First-principles data

compound; symmetry; case; method; remark; result
LiSnRuO₄; Imma; -; r2SCAN meta-GGA; -; states at the Fermi level 0.27 per eV per atom
Ca₆ZnIn; I4/mmm; -; r2SCAN meta-GGA; -; "nearest neighbours (Ca–In) 3.25 Å; nearest neighbours (Ca–Zn) 3.25 Å; nearest neighbours (Ca–Ca) 3.60 Å"
Sn₄Se₄Br; I4/m; (110) surface plane; RPBE; -; work function 5.05 eV
CuV₂O₆; P1̄; -; GGA-PBEsol; without LO-TO splitting; top optical phonon 943 cm⁻¹
Cs₂MgCd₂Se₄; C2/m; -; r2SCAN+rVV10; -; "quadrupole coupling size (Mg) 12.9 MHz; highest NQR line (Mg) 3.85 MHz; field gradient Vzz (Cd) -6.08 ×10²¹ V/m²; field gradient's asymmetry (Cd) 0.65"
CaIn₂Sb₂; R3̄m; -; r2SCAN+rVV10; -; "elastic constant (C11) 83.0 GPa; elastic constant (C12) 24.3 GPa; elastic constant (C13) 27.3 GPa; elastic constant (C33) 70.5 GPa; elastic constant (C44) 23.0 GPa; elastic constant (C14) 9.1 GPa"
Na₂VF₆; C2/m; -; r2SCAN+U; -; volume 12.6 Å³ per atom
RbMn5S8; P1; -; r2SCAN meta-GGA; -; "electron mass (at 5° from [011]) 0.57 m_e; electron mass (at 28° from a) 2.3 m_e; electron mass (at 15° from [1−11]) 4.1 m_e"